Computed values

| formula | symmetry | theory | result |
|---|---|---|---|
| In0.0625Al0.9375As0.8125P0.1875/GaAs on GaAs(001) | - | HSE06+SOC | electron barrier from In₀.₀₆₂₅Al₀.₉₃₇₅As₀.₈₁₂₅P₀.₁₈₇₅ into GaAs -0.069 eV; hole barrier from In₀.₀₆₂₅Al₀.₉₃₇₅As₀.₈₁₂₅P₀.₁₈₇₅ into GaAs -0.612 eV; computed band gap Eg of In₀.₀₆₂₅Al₀.₉₃₇₅As₀.₈₁₂₅P₀.₁₈₇₅ 1.985 eV; computed band gap Eg of GaAs 1.304 eV |
| TaVC2 | R-3m | PBEsol with the coupling to phonons | Sommerfeld coefficient 6.36 mJ/(mol K²) |